Calculated properties

Mn3Co6Ga2Sn in P-3m1 by PBEsol (remark: another spin order may be lower) => total spin moment 13.19 μB per formula unit
Li2La2Pr4Ga in Amm2 by r2SCAN (remark: 4f moments left out; the magnetic order is undecided) => total spin moment 0.00 μB per formula unit
ScNiGa5 in P4/mmm by r2SCAN => total spin moment 0.00 μB per formula unit
Ti4WMn5 in P4/mmm by rev-vdW-DF2+SOC (remark: other calculations of this phase find no net moment) => total spin moment 1.03 μB per formula unit
Sr2La2Cr4O11 in Cmmm by r2SCAN => total spin moment 0.00 μB per formula unit
Ba2ErNbO6 in I4/m by r2SCAN (remark: 4f moments left out) => total spin moment 0.00 μB per formula unit
ScTiFe4 in P-3m1 by PBE => total spin moment 5.48 μB per formula unit
Rb3Au3Bi2 in R-3m by r2SCAN => total spin moment 0.00 μB per formula unit
Fe4Co in I4/m by r2SCAN => total spin moment 12.44 μB per formula unit
SrAl2Se4 in Cccm by r²SCAN+rVV10 => total spin moment 0.00 μB per formula unit
Mn2Pd5Cu in I4/mmm by r2SCAN => total spin moment 9.40 μB per formula unit
CuMnVI6 in P-1 by r²SCAN+U+rVV10 (remark: the magnetic order is undecided) => total spin moment 3.00 μB per formula unit
NbV2Ga2 in P4/mbm by r2SCAN => total spin moment 0.00 μB per formula unit
Mg2CoO3 in Immm by HSE06 (remark: not the ground state; doubtful: a reported test of magnetic order or of stability may not show what is said of it) => total spin moment 0.00 μB per formula unit
CsSc2AsS2 in P-3m1 by r2SCAN => total spin moment 0.00 μB per formula unit
Ag8Fe in I4/mmm by HSE12 (remark: not the ground state) => total spin moment 3.79 μB per formula unit
Fe3Pt2Pd3Ni4 in P2/m by r2SCAN (remark: another spin order may be lower) => total spin moment 14.93 μB per formula unit
NbSiSb in Pnma by r2SCAN => total spin moment 0.00 μB per formula unit
Mg2HfN2 in P-3m1 by r²SCAN+rVV10 => total spin moment 0.00 μB per formula unit
YScH4Cl2 in Pm by r²SCAN+rVV10 => total spin moment 0.00 μB per formula unit
Hg2MoO4 in P2/c by r²SCAN+rVV10 => total spin moment 0.00 μB per formula unit
PbSnS2 in Pmn2_1 by HSE06+D3 => total spin moment 0.00 μB per formula unit
NbCo2Ni in Pmm2 by RPBE (remark: another spin order may be lower) => total spin moment 2.41 μB per formula unit
CsSn2Cl5 in I4/mcm by r²SCAN+rVV10 => total spin moment 0.00 μB per formula unit
Na3Tl3PuI8 in R-3m by r²SCAN+U => total spin moment 6.0 μB per formula unit
Mn2Mo2O7F2 in Imm2 by r²SCAN+U+rVV10 => total spin moment 0.00 μB per formula unit
Heusler Ni2ZrAl by PBEsol => total spin moment 0.00 μB per formula unit
Ir6ZnGa5 in Immm by r2SCAN => total spin moment 0.00 μB per formula unit
CdSb2 in P4_12_12 by r²SCANh => total spin moment 0.00 μB per formula unit
SrPd5Sn3 in Cmcm by r²SCAN+rVV10 => total spin moment 0.00 μB per formula unit
Ni2Fe2Co2Pd in Pm by PBEsol (remark: another spin order may be lower) => total spin moment 10.18 μB per formula unit
Cs2AgCrCl6 double perovskite in Fm-3m by r²SCAN+rVV10 => total spin moment 0.00 μB per formula unit